Simulation summary

With r2SCAN+rVV10, we obtain for ScAs$_{3}$S$_{6}$ (P2$_{1}$/m) a volume of 22 A^3/atom.
With PBEsol, we obtain for CaBaOS (P6$_{3}$mc) an enthalpy of formation of -2.4 eV/atom.
With HSE06, we obtain for Zn$_{4}$KSbO$_{7}$ (P6$_{3}$mc) a calculated direct band gap of 2.88 eV, a calculated band gap in the presence of spin-orbit coupling of 2.88 eV and a calculated SOC-corrected minimum direct gap of 2.89 eV.
With r2SCAN with HSE06 band edges, we obtain for interstitial H in wurtzite-stannite Cu2CdGeS4 (Pmn21) (in the growth that favours it most) a formation energy in the +1 charge state with the Fermi level at the valence band maximum of 0.86 eV, a formation energy in the 0 charge state with the Fermi level at the valence band maximum of 2.46 eV and a formation energy in the -1 charge state with the Fermi level at the valence band maximum of 3.14 eV.
Calculations on NiF3 (R-3) with r2SCAN+U yield an enthalpy of formation of -1.8 eV/atom.
Calculations on the calcium germanide Ca$_{3}$Ge$_{5}$ (P$\bar{6}$2m) with r²SCAN yield a colour parameter L* of 74, a CIELAB a* (+ red, − green) of -3, a CIELAB b* of -2 and a CIELAB chroma of 3.
With HSE06 with spin–orbit coupling, we obtain for free carriers (electrons) in PtGeSe$_{3}$ (C2/m) a maximum PF/τ at 300 K with a Seebeck coefficient of at least 100 μV/K in magnitude of 2.6 ×10¹⁰ W/(m K² s) and a maximum PF/τ at 600 K with a Seebeck coefficient of at least 100 μV/K in magnitude of 7.3 ×10¹⁰ W/(m K² s).
With r2SCAN+U, we obtain for FeNaRb$_{2}$OF$_{5}$ (I4mm) a splitting between the top valence band and the next same-spin band of 0.00 eV.